DFT results

Calculations on monoclinic Y<sub>6</sub>C<sub>2</sub>O<sub>2</sub>N [No. 12] with r²SCAN yield a formation energy of -1.78 eV/atom.

Calculations on orthorhombic K<sub>2</sub>B<sub>2</sub>OS<sub>4</sub> [No. 60] with HSE06 yield a formation energy of -1.17 eV/atom.

With revTPSS, we obtain for Ba4Zr4O11 [Amm2] (remark: doubtful: it includes the strain energy of another functional's geometry) a formation energy of -3.19 eV/atom.

Calculations on Ba4Ge3S9Cl2 [P63] with vdW-DF3-opt2 yield a formation energy of -1.49 eV/atom.